Formula & Space group & Theory & Result \\
\hline
TaNbMoP$_3$ & R3, no. 146 & DFT (r2SCAN) & volume of the conventional unit cell (hexagonal axes) 277.1 Å³; number of atoms in the cell 18; volume per atom 15.39 Å³ \\
HPO$_3$ & Pbcm, no. 57 & r²SCAN+D4 & unit cell volume 204.6 Å³; number of atoms in the cell 20 \\
ZrNbSi2 & Pmn21 & DFT (r2SCAN) & unit cell volume (Z = 2) 131.5 Å³; volume per atom 16.44 Å³ \\
ordered In$_{0.5}$Al$_{0.5}$N & Pmn2$_1$, no. 31 & vdW-DF3-opt2 & volume of the unit cell (8 atoms) 103.7 Å³ \\
Cs$_3$TeSe & P$\bar{6}$, no. 174 & r²SCAN+rVV10 & unit cell volume (10 atoms) 468.5 Å³ \\
AgPdAu$_2$In & P3m1, no. 156 & DFT-PBEsol & unit cell volume (Z = 1) 94.69 Å³ \\
Fr$_2$RbBiF$_6$ & Fm$\bar{3}$m, no. 225 & N12 & cell volume (Z = 4) 959.7 Å³ \\
NdPdCd$_2$ & Cmcm, no. 63 & DFT (r2SCAN) & unit cell volume 359.8 Å³; number of atoms in the cell 16; volume per atom 22.49 Å³ \\